Calculated properties

According to r2SCAN+rVV10, a-Si37Te63 (remark: a learned potential made the glass) has a vibrational entropy at 300 K of 4.79 k_B per atom and a zero-point vibrational energy of 32.6 meV per atom.
At the r2SCAN+rVV10 level, BaCuBi3 in Pmn21, no. 31 shows a hull distance of 131 meV per atom, a cohesive energy per atom of 3.16 eV/atom, a total density of states (TDOS) at EF of 0.49 per eV per atom, an unrenormalised electronic heat capacity coefficient of 5.75 mJ/(mol K²), a volumetric mass density of 9.09 g/cm3 and an E_form (SOC) of -0.365 eV/atom.
At the r2SCAN level, Ta5B2P in I4/mcm, no. 140 shows a hull distance of 0.0 meV per atom, a cohesive energy per atom of 7.77 eV/atom, a total density of states (TDOS) at EF of 0.17 per eV per atom, an unrenormalised electronic heat capacity coefficient of 3.28 mJ/(mol K²), a volumetric mass density of 14.58 g/cm3 and an E_form (SOC) of -0.834 eV/atom.
According to r2SCAN, NaLiNiH4 in I4mm, no. 107 has a hull distance of 10 meV per atom, a cohesive energy per atom of 2.67 eV/atom, a total density of states (TDOS) at EF of 0.02 per eV per atom, an unrenormalised electronic heat capacity coefficient of 0.35 mJ/(mol K²) and a volumetric mass density of 2.49 g/cm3.
At the r2SCAN level, V2RhPt8 in C2/m shows a hull distance of 45 meV per atom, a cohesive energy per atom of 5.85 eV/atom, a total density of states (TDOS) at EF of 0.94 per eV per atom, an unrenormalised electronic heat capacity coefficient of 24.4 mJ/(mol K²), a volumetric mass density of 18.06 g/cm3 and an E_form (SOC) of -0.359 eV/atom.
At the r2SCAN level, Ba4ScRe2O12 in R-3m, no. 166 shows a hull distance of 0.0 meV per atom, a cohesive energy per atom of 6.02 eV/atom, a total density of states (TDOS) at EF of 0.25 per eV per atom, an unrenormalised electronic heat capacity coefficient of 11.2 mJ/(mol K²), a volumetric mass density of 7.24 g/cm3 and an E_form (SOC) of -2.790 eV/atom.
According to r2SCAN, CuAu6Zn3 in P21/m, no. 11 has a hull distance of 17 meV per atom, a cohesive energy per atom of 3.04 eV/atom, a total density of states (TDOS) at EF of 0.25 per eV per atom, an unrenormalised electronic heat capacity coefficient of 5.8 mJ/(mol K²), a volumetric mass density of 15.12 g/cm3 and an E_form (SOC) of -0.161 eV/atom.
According to r2SCAN, MnRhAl2 in P4/mmm has a hull distance of 35 meV per atom, a cohesive energy per atom of 4.67 eV/atom, a total density of states (TDOS) at EF of 0.32 per eV per atom, an unrenormalised electronic heat capacity coefficient of 3.04 mJ/(mol K²) and a volumetric mass density of 6.56 g/cm3.
At the PBEsol+DMFT level, V2HfWS8 in Pmm2, no. 25 shows a Sommerfeld coefficient γ of 38.78 mJ/(mol K²).
At the r2SCAN+U level, BaCoNb2O8 in P-1, no. 2 shows a CV at 50 K of 46 J/(mol K), a CV at 100 K of 100 J/(mol K), a CV at 200 K of 179 J/(mol K), a CV at 298 K of 224 J/(mol K), a CV at 600 K of 275 J/(mol K) and a CV at 1000 K of 289 J/(mol K).
According to PET-OMAD-S (machine-learned potential), TaVB4 in P6/mmm, no. 191 has a lowest ω_opt(Γ) (< 0 if imaginary) of 179.6 cm^-1, an αV/3 (300 K) of 6.130 ppm/°C, a CTE perpendicular to c at 300 K of 14.88 ppm/°C, a c-axis coefficient of thermal expansion (CTE) at 300 K of -11.36 ppm/°C, a Grüneisen parameter at 300 K of 1.462 and a heat capacity Cp at 300 K of 96.84 J/(mol K).
At the r2SCAN level, Y6BSe5 in C2/m shows a hull distance of 0.0 meV per atom, a cohesive energy per atom of 5.48 eV/atom, a total density of states (TDOS) at EF of 0.38 per eV per atom, an unrenormalised electronic heat capacity coefficient of 10.7 mJ/(mol K²) and a volumetric mass density of 5.55 g/cm3.
According to r2SCAN, harmonic, at constant volume, Sc2MgGe2 in P4/mbm, no. 127 has an isochoric heat capacity at 298 K from r2SCAN harmonic lattice dynamics of 115.5 J/(mol K).
According to r2SCAN, La6FeIn2 in P-62m has a hull distance of 72 meV per atom, a cohesive energy per atom of 3.95 eV/atom, a total density of states (TDOS) at EF of 0.62 per eV per atom, an unrenormalised electronic heat capacity coefficient of 13.05 mJ/(mol K²) and a volumetric mass density of 6.46 g/cm3.
According to r2SCAN+DMFT at 600 K with a fixed double counting, Ti2ReIr in P4/mmm, no. 123 has a smaller of the magnetic-ion shares of the valence and conduction band edge states in DMFT, taken as 0 when no gap exists or a wide band sets it of 0.00 % and an electronic heat capacity coefficient by DMFT of 2.4 mJ/(mol K²).
According to r2SCAN+rVV10, Rb2SnSbH in P21/m, no. 11 has a CV at 50 K of 66.5 J/(mol K), a CV at 100 K of 88.5 J/(mol K), a CV at 200 K of 101.5 J/(mol K), a CV at 298 K of 108.0 J/(mol K), a CV at 600 K of 117.0 J/(mol K) and a CV at 1000 K of 121.5 J/(mol K).